Simulation summary

With r²SCAN, we obtain for Al3P2As [P3m1] a volume of the unit cell of 127.8 Å³, a number of formula units Z of 1 and a volume per atom of 21.30 Å³.